Simulation summary

With r²SCAN, we obtain for U$_4$RuPt (space group P1, No. 1) a cohesive energy of 6.01 eV/atom, a states at Fermi level of 1.44 per eV per atom, an unenhanced Sommerfeld coefficient of 20.28 mJ/(mol K²), a density of 17.56 g/cm³ and a formation energy with spin-orbit coupling of -0.382 eV/atom.